## trigonal RbScCdF6 [No. 149]
DFT (r2SCAN) results
remark: doubtful
hole conductivity effective mass (directional harmonic mean): 7.580 m_0